First-principles data

crystal & space group & functional & remark & result \\
\hline
LaSrTeSe & R3m, No. 160 & r²SCAN+rVV10 & - & CIELAB lightness L* 42; CIELAB red-green coordinate a* 6; b* value -9; colour coordinate C* (CIELAB) 11 \\
HfMgSe$_3$ & Cmc2$_1$, No. 36 & r²SCAN+rVV10 & elastically unstable & elastic constant C$_{44}$ -4.9 GPa; elastic constant C$_{55}$ 28.8 GPa; elastic constant C$_{66}$ 12.5 GPa \\